Calculated properties

We ran r2SCAN+U, by a search for non-collinear orders on the lutetium manganese iron oxide LuMnFeO4 [R3m] and found that its net magnetisation with non-collinear spins allowed is 0.00 μB per formula unit.